DFT results

Calculations on Cu₄Pt₅Mo (P4/mmm, #123) with EAM (force field) yield a unit cell volume of 134.1 Å³ and a number of formula units Z of 1.
Calculations on AgTbTe₂ (P4̄2₁m, #113) with r2SCAN+rVV10 yield a volume of the unit cell of 234.5 Å³ and a number of formula units Z of 2.
With r2SCAN+U, we obtain for Rh₃Fe₂LiO₈ (P4₃32, #212) a conventional cell volume of 594.7 Å³, a number of atoms in the cell of 56 and a volume per atom of 10.62 Å³.
Calculations on AuInSb₂ (R3m, #160) with DFT-PBE yield a conventional cell volume (hexagonal axes) of 396.4 Å³ and a number of atoms in the cell of 12.
With DFT (r2SCAN), we obtain for Ir₂FeB (P6̄m2, #187) a unit cell volume of 48.24 Å³ and a number of formula units Z of 1.
Calculations on SnCsH (Ama2, #40) with DFT-PBEsol yield a volume of the unit cell of 390.1 Å³, a number of formula units Z of 4 and a volume per atom of 32.51 Å³.
With MACE-MPA-0 (machine-learned potential), we obtain for AlIn₂ (P4/mmm, #123) a unit-cell volume (3 atoms) of 74.53 Å³.
Calculations on GaIrTi (P6₃/mmc, #194) with MS-B86bl yield a cell volume V (Z = 2) of 88.14 Å³.
With DFT (r2SCAN), we obtain for SnCuYSeS₂ (Cc, #9) a volume of the unit cell of 545.3 Å³ and a number of atoms in the cell of 24.
Calculations on Hf₂SrCa₂O₇ (I4/mmm, #139) with MACE-MPA-0 (machine-learned potential) yield a cell volume (Z = 2) of 343.6 Å³.
Calculations on CsRb5C2O6F2 (Pm) with DFT-PBEsol yield a volume of the conventional unit cell of 303.9 Å³, a number of formula units Z of 1 and a volume per atom of 18.99 Å³.
With PET-MAD-S 1.6 (machine-learned potential), we obtain for Si₃Ge₂C (Cmc2₁, #36) a unit cell volume (Z = 4) of 402.0 Å³.